Computed values

Q: What does r²SCAN+rVV10 give for Pmmn Cu3Al(100) on I-42d SiO2(101)?
A: The shortest nearest-neighbor distance across the interface is 1.80 Å and the interfacial dipole is -0.19 eV.

Q: What does r²SCAN+rVV10 give for KYS2 (10-14) with a TaB2 (10-11) overlayer?
A: The shortest nearest-neighbor distance across the interface is 2.55 Å and the interfacial dipole is 1.36 eV.

Q: What does r²SCAN+rVV10 give for RuGa2 (010) with a BP (100) overlayer?
A: The shortest nearest-neighbor distance across the interface is 2.12 Å.

Q: What does r²SCAN+rVV10 give for Fm-3m NdSb(100) on R-3 In6WO12(11-20)?
A: The shortest nearest-neighbor distance across the interface is 2.22 Å and the interfacial dipole is 0.567 eV.

Q: What does r²SCAN+rVV10 give for P6/mmm LaCu2(10-11) on P-31m CaSb2O6(10-12)?
A: The shortest nearest-neighbor distance across the interface is 1.90 Å and the interfacial dipole is -1.31 eV.

Q: What does r²SCAN+rVV10 give for Pnma CaZrO3(010) on Cmc21 SrBi2Ta2O9(100)?
A: The shortest nearest-neighbor distance across the interface is 2.29 Å.

Task: estimate the r²SCAN+rVV10 result for Cu3VSe4 (110) with a Sn (100) overlayer.
Answer: shortest nearest-neighbor distance across the interface 2.64 Å and interfacial dipole -0.28 eV

Q: What does r²SCAN+rVV10 give for hexagonal CdSe (0001)A with a Ti2AlN (0001) overlayer?
A: The shortest nearest-neighbor distance across the interface is 2.46 Å and the interfacial dipole is 0.614 eV.

Q: What does r²SCAN+rVV10 give for SrBi2Ta2O9 (100) with a Cu (100) overlayer?
A: The shortest nearest-neighbor distance across the interface is 1.92 Å and the interfacial dipole is -1.01 eV.

Task: estimate the r²SCAN+rVV10 result for TiO2 (110) (P4_2/mnm) with a cubic C (111) overlayer.
Answer: shortest nearest-neighbor distance across the interface 1.39 Å

Q: What does r²SCAN+rVV10 give for LiI (100) with an ErSb (100) overlayer?
A: The shortest nearest-neighbor distance across the interface is 2.89 Å and the interfacial dipole is 0.74 eV.

Q: What does r²SCAN+rVV10 give for trigonal La2O3 (0001) with a body-centered cubic W (111) overlayer?
A: The shortest nearest-neighbor distance across the interface is 1.96 Å and the interfacial dipole is 1.40 eV.

Task: estimate the r²SCAN+rVV10 result for Ni2In3 (10-10) with a LaNi2 (111) overlayer.
Answer: shortest nearest-neighbor distance across the interface 2.49 Å

Task: estimate the r²SCAN+rVV10 result for Fm-3m Ir(110) on Pmc21 InGaN2(100) [wurtzite (11-20)].
Answer: shortest nearest-neighbor distance across the interface 1.94 Å and interfacial dipole 0.96 eV

Q: What does r²SCAN+rVV10 give for CuAlSe2 (101) with a MgGeP2 (101) overlayer, fit 2?
A: The distance between the closest film and substrate atoms is 2.16 Å.

Task: estimate the r²SCAN+rVV10 result for Ag3AsS4 (110) with a Mn2Au (001) overlayer.
Answer: shortest nearest-neighbor distance across the interface 2.32 Å and interfacial dipole -1.51 eV

Q: What does r²SCAN+rVV10 give for Ba2HfS4 (001) with a BaMoO3 (100) overlayer?
A: The shortest nearest-neighbor distance across the interface is 2.41 Å and the interfacial dipole is -0.12 eV.

Task: estimate the r²SCAN+rVV10 result for Pm-3m PrCd(100) on I-42m Ag2BaGeS4(110).
Answer: shortest nearest-neighbor distance across the interface 2.66 Å and interfacial dipole -0.950 eV

Task: estimate the r²SCAN+rVV10 result for zinc-blende BN (100) with a NbB (010) overlayer.
Answer: shortest nearest-neighbor distance across the interface 1.93 Å and interfacial dipole -2.87 eV

Task: estimate the r²SCAN+rVV10 result for Ba2OTe (001) with an Ag (111) overlayer.
Answer: shortest nearest-neighbor distance across the interface 3.03 Å and interfacial dipole 1.85 eV

Q: What does r²SCAN+rVV10 give for Bi2O2Se (103) with a LaPd3 (110) overlayer?
A: The shortest nearest-neighbor distance across the interface is 2.29 Å and the interfacial dipole is -0.30 eV.

Q: What does r²SCAN+rVV10 give for CeO2 (111) with an Al (100) overlayer?
A: The shortest nearest-neighbor distance across the interface is 1.81 Å and the interfacial dipole is -0.213 eV.

Task: estimate the r²SCAN+rVV10 result for ZnSb2O6 (100) with a SiC2N4 (100) overlayer.
Answer: shortest nearest-neighbor distance across the interface 1.65 Å

Q: What does r²SCAN+rVV10 give for Mg4Nb2O9 (0001) with a hexagonal C (0001) overlayer?
A: The shortest nearest-neighbor distance across the interface is 2.71 Å and the interfacial dipole is -0.434 eV.